DFT results

Formula; Space group; Method; Result
cerussite (PbCO3); Pnma; r2SCAN meta-GGA; "unit cell volume 269.6 Å³; number of atoms in the cell 20"
tetragonal KLaHf2O6; I-42m, no. 121; DFT (PBE); "cell volume V 276.2 Å³; number of atoms in the cell 20"
monoclinic Co2Mn3SiO10(OH)2; Pm, no. 6; r2SCAN+rVV10; cell volume (20 atoms) 159.6 Å³
SrHBr; P4/nmm; r2SCAN meta-GGA; "conventional cell volume 130.8 Å³; number of formula units Z 2"
tetragonal SnCd3SSe3; I4mm, no. 107; r2SCAN meta-GGA; volume of the conventional unit cell (Z = 2) 373.9 Å³
monoclinic Pd8Pt2In; C2/m, no. 12; r2SCAN meta-GGA; unit-cell volume (Z = 2) 336.8 Å³
trigonal Ga4Al2PSb5; P3m1, no. 156; r2SCAN meta-GGA; volume of the conventional unit cell (Z = 1) 331.3 Å³
monoclinic Sr2CaPt3Si6; C2/m, no. 12; SevenNet-0 (machine-learned potential); "unit cell volume 480.2 Å³; number of formula units Z 2"
monoclinic BaAuO2; C2/m, no. 12; HSE03; "conventional cell volume (8 atoms) 186.7 Å³; volume per atom 23.34 Å³"
monoclinic Au5Ag; C2/m, no. 12; EAM (force field); unit cell volume (Z = 2) 202.6 Å³
hcp thallium metal; -; DFT-LDA; "volume of the conventional unit cell 54.58 Å³; number of atoms in the cell 2"
monoclinic V5Se3S; Cm, no. 8; MACE-MPA-0 (machine-learned potential); "unit-cell volume (18 atoms) 277.5 Å³; volume per atom 15.41 Å³"
SrGdBi; I4/mmm; r2SCAN+rVV10; volume of the unit cell (12 atoms) 413.8 Å³
rock-salt HfN; Fm-3m; LAK; "cell volume (8 atoms) 94.72 Å³; volume per atom 11.84 Å³"
monoclinic Be2Zn2Te3Se; C2, no. 5; r2SCAN meta-GGA; conventional cell volume (16 atoms) 382.9 Å³
Sn4N2TeSe; P-6m2; r2SCAN meta-GGA; "unit cell volume 166.1 Å³; number of formula units Z 1; volume per atom 20.77 Å³"
tetragonal lutetium nickel borocarbide; I4/mmm, no. 139; DFT (PBE); "unit-cell volume 127.4 Å³; number of formula units Z 2; volume per atom 10.62 Å³"
trigonal Ga2BSbAs2; P3m1, no. 156; r2SCAN meta-GGA; "unit cell volume (Z = 1) 127.4 Å³; volume per atom 21.24 Å³"
cubic TiMo; Pm-3m, no. 221; DFT (PBEsol); "unit cell volume 30.52 Å³; number of formula units Z 1"
tetragonal GeSb2S4; I-4m2, no. 119; DFT (PBEsol); "unit cell volume 313.8 Å³; number of formula units Z 2"
monoclinic RbAuI3; C2/m, no. 12; revPBE+D3; "cell volume V 790.2 Å³; number of atoms in the cell 20"
tetragonal Cu3SiO4; P4/n, no. 85; r2SCAN+U+rVV10; conventional cell volume (16 atoms) 190.1 Å³
Na2CoSnO4; C2/m; DFT (PBE); "unit cell volume 188.7 Å³; number of atoms in the cell 16"
phi-AgIn2; -; AM05; "unit cell volume (Z = 4) 264.2 Å³; volume per atom 22.02 Å³"
orthorhombic Pt2InSb; Pbcm, no. 57; r2SCAN meta-GGA; "unit cell volume 327.0 Å³; number of atoms in the cell 16"
orthorhombic CsPa2S6; Immm, no. 71; r2SCAN+rVV10; cell volume (Z = 2) 457.9 Å³
cubic Pb2AlTaO6; Fm-3m, no. 225; OFR2; volume of the unit cell (Z = 4) 480.6 Å³
orthorhombic BaCo2CN; Fmmm, no. 69; DFT (PBE); unit-cell volume (Z = 8) 696.0 Å³
trigonal NbW2CN2; P3m1, no. 156; DFT (PBE); "conventional cell volume 63.81 Å³; number of atoms in the cell 6; volume per atom 10.64 Å³"
monoclinic Zr2TiSi3O12; P2, no. 3; MACE-MPA-0+D3(BJ) (machine-learned potential); "cell volume V 283.8 Å³; number of formula units Z 1"
antifluorite magnesium germanide; Fm-3m, no. 225; r2SCAN meta-GGA; "unit cell volume 258.1 Å³; number of formula units Z 4"
BaAl2Sn2; I4/mmm; TM; volume of the unit cell (10 atoms) 265.3 Å³